Computed values

AM05 predicts that NbRu4Zn2Ge (P4/mmm) has a unit cell volume (Z = 1) of 109.3 Å³.
DFT-PBEsol predicts that P2 Pr1 Ru2 (I4/mmm, tetragonal) has a conventional cell volume (Z = 2) of 156.5 Å³.